Computed values

Crystal & Symmetry & Case & Theory & Remark & Formation energy for E$_{F}$ in the middle of the band gap [eV] \\
\hline
NdCuS2 & P21/c & Zr on Nd's site, in the growth that favours it most & r2SCAN with HSE06 band edges & further charges may be stable & 0.83 \\
chalcopyrite CuInSe$_{2}$ & I-42d & Mg$_{\mathrm{Cu}}$ center, in the growth that favours it most & r2SCAN with HSE06 band edges & further charges may be stable & 0.00 \\
PrErH$_{2}$Cl$_{4}$ & P-6m2 & Er$_{\mathrm{Pr}}$ center, in equilibrium with the phases into which the crystal would decompose & r2SCAN+rVV10 with HSE06 band edges & Its formation energy is below zero at every Fermi level, so either the crystal takes up this defect in bulk, or a competing phase that would limit it isn't listed & -0.13 \\
double perovskite Ba$_{2}$DySbO$_{6}$ & - & Mg$_{\mathrm{Dy}}$ center, in the growth that favours it most & r2SCAN with HSE06 band edges & - & -1.06 \\
Mg2CdTe3 & Cc & Li on Mg's site, site 4a at 0.0 0.25 0.5, in the growth that favours it most & r2SCAN+rVV10 with HSE06 band edges & further charges may be stable & 0.20 \\
BiSbTe3 & R3m & interstitial Sb, in the growth that favours it most & r2SCAN+rVV10 with HSE06 band edges & further charges may be stable & 1.30 \\
K$_{2}$Te & Fm-3m & Na$_{\mathrm{K}}$ center, in the growth that favours it most & r2SCAN+rVV10 with HSE06 band edges & - & 0.29 \\
La$_{2}$SnS$_{5}$ & Pbam & Mg$_{\mathrm{La}}$ center, in the growth that favours it most & r2SCAN with HSE06 band edges & - & 1.19 \\
MgZnTe$_{2}$ & P-4m2 & N$_{\mathrm{Te}}$ center, in the growth that favours it most & r2SCAN+rVV10 with HSE06 band edges & further charges may be stable & 1.57 \\
In$_{4}$Se$_{3}$ & Pnnm & P$_{\mathrm{Se}}$ center, site 4g at 0.35 0.1 0, in the growth that favours it most & r2SCAN+rVV10 with HSE06 band edges & - & 0.67 \\
Zn$_{5}$Se$_{4}$S & R3m & N$_{\mathrm{S}}$ center, in the growth that favours it most & r2SCAN with HSE06 band edges & - & 1.69 \\
In$_{2}$Se$_{3}$ & Imm2 & As$_{\mathrm{Se}}$ center, site 4d at 0 0.35 0.21, in the growth that favours it most & r2SCAN+rVV10 with HSE06 band edges & - & 0.66 \\
Sc$_{2}$Se$_{3}$ & C2/m & Va$_{\mathrm{Sc}}$ center, site 2d at 0 0.5 0.5, in the growth that favours it most & r2SCAN with HSE06 band edges & - & 0.97 \\
Sr$_{3}$ScP$_{3}$ & P2$_{1}$/c & Va$_{\mathrm{Sr}}$ center, site 4e at 0.31 0.74 0.79, in the growth that favours it most & r2SCAN+rVV10 with HSE06 band edges & further charges may be stable & 2.72 \\
InAl$_{2}$Sb$_{3}$ & Cc & Al$_{\mathrm{i}}$ center, in the growth that favours it most & r2SCAN+rVV10 with HSE06 band edges & further charges may be stable & 2.78 \\
W2MoSe2S4 & P-6m2 & Mo vacancy, in the growth that favours it most & r2SCAN+rVV10 with HSE06 band edges & - & 3.48 \\
WMoS$_{4}$ & P-3m1 & Va$_{\mathrm{S}}$ center, site 2d at 1/3 2/3 0.44, in the growth that favours it most & r2SCAN+rVV10 with HSE06 band edges & - & 1.77 \\
beta-NaGaO$_{2}$ & - & Yb$_{\mathrm{Na}}$ center, in the growth that favours it most & r2SCAN with HSE06 band edges & further charges may be stable & -0.68 \\
rock-salt SrTe & Fm-3m & interstitial Li, in the growth that favours it most & r2SCAN+rVV10 with HSE06 band edges & - & -0.36 \\
YAgTe2 & P-421m & I on Te's site, in the growth that favours it most & r2SCAN+rVV10 with HSE06 band edges & - & 1.09 \\
BaCuSeF & P4/nmm & Va$_{\mathrm{F}}$ center, in the growth that favours it most & r2SCAN with HSE06 band edges & - & 1.96 \\
HfZrO$_{4}$ & Cmmm & Ge$_{\mathrm{Zr}}$ center, in the growth that favours it most & r2SCAN with HSE06 band edges & - & 0.90 \\
Y$_{2}$ScInS$_{6}$ & R3 & Va$_{\mathrm{Y}}$ center, site 3a at 0 0 0.5, in the growth that favours it most & r2SCAN with HSE06 band edges & further charges may be stable & 2.55 \\
InAl$_{2}$As$_{3}$ & Cc & As$_{\mathrm{Al}}$ center, site 4a at 0.0 0.42 1, in the growth that favours it most & r2SCAN+rVV10 with HSE06 band edges & - & 1.67 \\
luzonite-type In$_{3}$GaAs$_{4}$ & P-43m & Va$_{\mathrm{In}}$ center, in the growth that favours it most & r2SCAN+rVV10 with HSE06 band edges & further charges may be stable & 2.37 \\
alumotantite (AlTaO$_{4}$) & - & F$_{\mathrm{O}}$ center, site 8d at 0.23 0.19 0.08, in the growth that favours it most & r2SCAN with HSE06 band edges & further charges may be stable & -1.05 \\
CaAs$_{2}$O$_{6}$ & P-31m & F$_{\mathrm{O}}$ center, in the growth that favours it most & r2SCAN with HSE06 band edges & further charges may be stable & 0.58 \\
CdSc$_{2}$Se$_{4}$ & Fd-3m & Se$_{\mathrm{Cd}}$ center, in the growth that favours it most & r2SCAN+rVV10 with HSE06 band edges & further charges may be stable & 1.18 \\
mazorite (Ba$_{3}$(PO$_{4}$)$_{2}$) & - & F$_{\mathrm{O}}$ center, site 6c at 0 0 0.33, in the growth that favours it most & r2SCAN with HSE06 band edges & - & 0.95 \\
huntite-type YAl$_{3}$(BO$_{3}$)$_{4}$ & - & Be$_{\mathrm{B}}$ center, site 9e at 0.56 0 0.5, in the growth that favours it most & r2SCAN with HSE06 band edges & further charges may be stable & 0.39 \\
ZnO & - & Ir$_{\mathrm{Zn}}$ center, in the growth that favours it most & r2SCAN with HSE06 band edges & further charges may be stable & 2.74 \\
SrS$_{2}$ & I4/mcm & Va$_{\mathrm{S}}$ center, in the growth that favours it most & r2SCAN with HSE06 band edges & - & 1.26 \\